DFT results

- ScAl₃ (100)/perovskite CaSnO₃ (010): r²SCAN+rVV10 (remark: this method failed a lab check: work of separation) work of separation (WoS) 2.61 J/m2
- Ca₄GeS₅ (I4), n-type conduction: HSE06 + spin-orbit coupling S at carrier concentration 1e+18 cm⁻³ and T = 300 K -493 uV/K, S at carrier concentration 1e+19 cm⁻³ and T = 300 K -300 uV/K, S at carrier concentration 1e+20 cm⁻³ and T = 300 K -131 uV/K, S at carrier concentration 1e+21 cm⁻³ and T = 300 K -44 uV/K
- Fe₂VTa (P4/mmm): DFT (r2SCAN) σ_abs/V for a small spherical nanoparticle in water at λ = 400–700 nm 12 μm²/μm³, σ_abs/V for a small spherical nanoparticle in water at λ = 700–1350 nm 4.7 μm²/μm³
- Pt₂YLa (Amm2): DFT (PBEsol) bulk modulus B 103 GPa
- Mn3FePd2Ni6 (Pmm2): MACE-MPA-0 (machine-learned potential) enthalpy of formation -0.08 eV atom⁻¹
- VMg₂BiO₆ (Pnma): hybrid DFT (HSE06) enthalpy of formation -2.33 eV atom⁻¹
- NpPb₂S₄ (Pbam): r²SCAN+rVV10 Pb-site Vzz 9.44 ×10²¹ V/m², EFG asymmetry parameter η at the Pb site 0.61
- Cu₅Pt₆Sc (P2/m): DFT (r2SCAN) PDOS(EF) of scandium 3d orbitals per eV per atom of Sc 0.18, PDOS(EF) of platinum 5d orbitals per eV per atom of Pt 0.33, PDOS(EF) of copper 3d orbitals per eV per atom of Cu 0.19